{"compound": "GaMn3C", "space_group": "Pm-3m, No. 221", "method": "DFT (r2SCAN)", "shear modulus μ [GPa]": 69, "E-modulus [GPa]": 173}
{"compound": "As2Se3 (arsenic triselenide)", "system": "ultrathin sheet", "method": "RPBE", "conduction band minimum below the vacuum level [eV]": 3.2}
{"compound": "ordered K1.75Na0.25O", "space_group": "P-43m, No. 215", "method": "PET-OMAD-S (machine-learned potential)", "volume [Å³ per atom]": 20}
{"compound": "AgSc3N", "space_group": "Pm-3m, No. 221", "method": "DFT (LDA)", "volume [Å³ per atom]": 16}
{"compound": "ReMo2C2", "space_group": "I4/mmm, No. 139", "method": "DFT (PBE)", "volume [Å³ per atom]": 11}
{"compound": "CaCO3 (calcium carbonate)", "space_group": "Ama2, No. 40", "method": "DFT (r2SCAN)", "crystal density [g/cm3]": 2.71, "decomposition energy (negative if stable) [meV atom⁻¹]": 46, "cohesive energy Ec [eV/atom]": 6.03, "expt.": "CaCO3 (R-3c): cohesive energy 2849.3 kJ/mol (298 K, enthalpy of atomisation at 298.15 K); CaCO3 (calcite, R-3c): density 2712 kg/m³, or 2.712 g/cm³"}
{"compound": "chalcopyrite lithium indium telluride", "method": "r²SCAN+rVV10", "formation energy from the elements [eV/atom]": -0.7}
{"compound": "K3As", "space_group": "Fm-3m", "method": "r²SCAN+rVV10", "crystal density [g/cm3]": 2.50, "decomposition energy (negative if stable) [meV atom⁻¹]": 20, "cohesive energy Ec [eV/atom]": 1.91, "expt.": "K3As (hexagonal, P63/mmc): density 2.14 g/cm³ (calculated from crystal structure)"}
{"compound": "ordered BeSe0.5S0.5", "space_group": "P-4m2, No. 115", "method": "optB88-vdW", "Γ-point frequency of the computational cell's topmost phonon branch [cm⁻¹]": 637.1, "mixing energy relative to BeSe and BeS in the F-43m structure [meV atom⁻¹]": 18.59}
{"compound": "GaTiCu2", "space_group": "Fm-3m, No. 225", "method": "PBEsol, fully quasi-harmonic", "fully quasi-harmonic average linear thermal expansivity at 300 K using the PBEsol functional [ppm/K]": 14.3}
{"compound": "V2AlS4", "space_group": "I-4m2, No. 119", "method": "DFT (r2SCAN)", "formation energy from the elements [eV/atom]": -1.3}
{"compound": "chalcopyrite CdGeP2", "space_group": "I-42d", "system": "In substituting for Cd, 12.5% In", "method": "DFT (r2SCAN)", "lattice parameter a [Å]": 5.783, "unit cell dimension c [Å]": 10.85, "mean dopant-site bond length (CN = 4) [Å]": 2.565, "ΔV_atom/V_atom [%]": 0.958}
{"compound": "Ni2KGeO6", "space_group": "Cmcm, No. 63", "method": "r²SCAN+rVV10", "crystal density [g/cm3]": 4.09, "decomposition energy (negative if stable) [meV atom⁻¹]": 21, "cohesive energy Ec [eV/atom]": 4.66, "electronic density of states at the Fermi level N(EF) [per eV per atom]": 0.31}
{"compound": "Al2CaSi2", "space_group": "P-3m1, No. 164", "method": "DFT (PBEsol)", "remark": "doubtful", "unscreened plasma energy in the basal plane [eV]": 2.589}
{"compound": "rock-salt ZrC", "space_group": "Fm-3m", "system": "at 8 GPa", "method": "DFT (PBE)", "remark": "without LO-TO splitting", "top zone-centre optical mode [cm⁻¹]": 448, "expt.": "ZrC (Fm-3m) at ambient pressure: zone-centre TO phonon 13 THz, or 434 cm⁻¹ (zone-centre optical mode, TO and LO not distinguished)"}
{"compound": "Lu", "space_group": "P63/mmc", "system": "at 1.5 GPa", "method": "DFT (PBEsol)", "remark": "without LO-TO splitting", "top zone-centre optical mode [cm⁻¹]": 133}